Crystal, Space group, Functional, Result
NaBi3O2(AsO4)2, P1, DFT-r2SCAN, field gradient Vzz (Na) -0.63 ×10²¹ V/m²; field gradient's asymmetry (Na) 0.38; quadrupole coupling size (Na) 1.58 MHz; highest NQR line (Na) 0.810 MHz
RuOsP4, "P2/m, no. 10", DFT-r2SCAN, electron effective mass 0.78 m_e
Sr2Mg3Zn6, "Cmmm, no. 65", DFT-r2SCAN, unscreened plasma energy of free electrons 5.24 eV; least unscreened plasma energy over polarisations 4.70 eV; lowest plasmon 10.80 eV; plasmonic quality −ε1/ε2 at 633 nm 1.5; sunlight absorbed by an opaque piece 24 %; daylight through a 10 nm film 36 %
Sr5Cu2Zn, "I4/mcm, no. 140", DFT-r2SCAN, shear modulus 11.5 GPa; Young's modulus 29.5 GPa; Poisson ratio 0.29; density 3.85 g/cm³; hydrostatic bulk modulus 23.0 GPa; universal anisotropy index 0.06